Computed values

Formula	Space group	Theory	Remark	Magnetic moment [μB/formula unit]
Ir1 Ni1 O4	#65	r²SCANh	the magnetic order is undecided	0.00
N2 Sr3 Te1	#161	r2SCAN	-	0.00
Ba2 Si1 Zn3	#69	r2SCAN	-	0.00
Ca1 O5 V3	#63	r2SCAN	-	0.00
Rb2LiAs	Cmcm	r²SCAN+rVV10	-	0.00
Bi1 Sb1 Se3	#11	r²SCAN+rVV10	-	0.00
B1 In1	#71	r2SCAN	-	0.00
Al3 Ga1 Ir2 Mn4 Pt2 Rh4	#42	HSE06	another spin order may be lower	18.81
Mo2Ir3Co3	P-6m2	PBEsol	-	1.52
SrHgS2	C2/m	HSE06	-	0.00
Be1 O4 Rb4 Zn1	#23	HSE06	-	0.00
MgAl2SiO6	R3	r2SCAN	-	0.00